Computed values

Formula & Symmetry & Functional & Remark & Net moment [μB per formula unit] \\
\hline
SrCuZnF$_7$ & No. 4 & r²SCAN & - & 0.00 \\
Fe$_6$ZnSi & No. 10 & PBE & another spin order may be lower & 13.29 \\